Calculated properties

Calculations on RhAu5Zn8 (#82) with r2SCAN yield a formation energy relative to the convex hull of 104 meV per atom, a cohesive energy (E_coh) of 2.62 eV per atom, a DOS at EF of 0.31 per eV per atom, a bare electronic specific heat coefficient γ of 10.2 mJ/(mol K²), a calculated density of 11.89 g/cm³ and a formation energy with SOC of -0.175 eV per atom.